Compound  Space group  Functional  Remark  Result
intermetallic Ba$_{2}$Ca$_{3}$AuBi$_{3}$  P6$_{3}$/mcm  DFT (PBE)  -  total magnetization per formula unit 0.00 μB
EuGaPb  P63/mmc  DFT (PBEsol)  another spin order may be lower  total magnetic moment per formula unit 6.97 μB
RuCoPtAl  F-43m  WC  another spin order may be lower  total magnetic moment 1.61 μB per formula unit
Ba$_{2}$HgSbO$_{6}$  Fm$\bar{3}$m  r2SCAN meta-GGA  -  total spin moment 0.00 μB per formula unit
CsAsOF$_{2}$  P2$_{1}$2$_{1}$2$_{1}$  r2SCAN meta-GGA  -  net moment 0.00 μB/formula unit
intermetallic Mn$_{3}$Zn$_{2}$Al  P4/mmm  AM05  another spin order may be lower  magnetic moment 8.32 μB per formula unit
PuCo3  R-3m  PBEsol+SOC  doubtful: the run may have ended in a false, metastable or unconverged electronic or spin state  total spin moment per formula unit 0.01 μB
cesium rubidium copper oxide (CsRb$_{3}$Cu$_{2}$O$_{4}$)  Amm2  DFT (PBEsol)  another spin order may be lower  net magnetic moment 2.0 μB/formula unit
AsSF  P2$_{1}$2$_{1}$2$_{1}$  r²SCAN+rVV10  -  magnetic moment per formula unit 0.00 μB
intermetallic Ta$_{5}$FeRu$_{4}$  P4/mmm  r2SCAN meta-GGA  -  magnetic moment 1.25 μB/formula unit
sodium zinc oxide (Na$_{2}$ZnO$_{2}$)  Pbcn  r2SCAN meta-GGA  -  magnetic moment 0.00 μB per formula unit
copper cadmium zinc oxide (CuCd$_{2}$ZnO$_{4}$)  P3m1  DFT (PBEsol)  doubtful: the run may have ended in a false, metastable or unconverged electronic or spin state  net magnetic moment 0.00 μB per formula unit
rock-salt ThC  Fm-3m  r2SCAN meta-GGA  -  total magnetization per formula unit 0.00 μB
indium gallium aluminum nitride (InGa$_{12}$AlN$_{14}$)  P3  r2SCAN meta-GGA  -  magnetic moment 0.00 μB per formula unit
Mn$_{2}$O(OH)$_{3}$  C2/m  r²SCAN+U+rVV10  the magnetic order is undecided  total magnetic moment 0.00 μB per formula unit
iron nickel phosphide (FeNiP)  P$\bar{6}$2m  r2SCAN meta-GGA  -  magnetic moment 0.00 μB per formula unit
Mn$_{2}$V$_{2}$Se$_{3}$S$_{3}$  Pm  r2SCAN meta-GGA  another spin order may be lower  magnetic moment 12.0 μB per formula unit
RuTaO4  P-421m  r2SCAN meta-GGA  -  net magnetic moment 0.00 μB per formula unit
palladium boride (PdB$_{3}$)  P6$_{3}$/mmc  r2SCAN meta-GGA  -  magnetic moment 0.00 μB per formula unit
indium aluminum nitride (In$_{2}$AlN$_{3}$)  Cmc2$_{1}$  r2SCAN meta-GGA  -  magnetic moment 0.00 μB per formula unit
magnesium zinc fluoride (Mg$_{2}$ZnF$_{6}$)  I4$_{1}$/amd  DFT (PBE)  -  magnetic moment 0.00 μB per formula unit
titanium niobium molybdenum nitride (TiNbMoN$_{3}$)  R3c  r2SCAN meta-GGA  -  net moment 0.00 μB/formula unit
intermetallic V$_{5}$W$_{7}$Os$_{4}$  P2  r2SCAN meta-GGA  -  magnetic moment per formula unit 0.00 μB
FeGeAl  I4mm  DFT-LDA  other calculations of this phase find no net moment  total magnetic moment 0.83 μB/formula unit
rubidium nickel oxide (Rb$_{2}$NiO$_{2}$)  I4/mmm  HSE06 hybrid DFT  other calculations of this phase find no net moment  total spin moment 2.0 μB/formula unit
Ge$_{2}$SiO$_{6}$  P$\bar{3}$1m  r2SCAN meta-GGA  -  net moment 0.00 μB/formula unit
lithium barium indium oxide (LiBa$_{2}$InO$_{4}$)  I$\bar{4}$  r2SCAN meta-GGA  -  magnetic moment 0.00 μB per formula unit
vanadium molybdenum oxide (V$_{2}$MoO$_{4}$)  P4$_{1}$22  r²SCAN+U  -  total magnetic moment 2.00 μB/formula unit
lithium lutetium fluoride (Li$_{3}$LuF$_{6}$)  Cmc2$_{1}$  r2SCAN meta-GGA  -  total spin moment 0.00 μB per formula unit
intermetallic BaCu  P6$_{3}$/mmc  r²SCAN+rVV10  -  total magnetization per formula unit 0.00 μB
intermetallic WFe$_{3}$  Pm$\bar{3}$m  r2SCAN meta-GGA  another spin order may be lower  total magnetization per formula unit 3.86 μB
yttrium indium nitride (Y$_{3}$InN$_{4}$)  I4/mmm  r2SCAN meta-GGA  -  total spin moment 0.00 μB per formula unit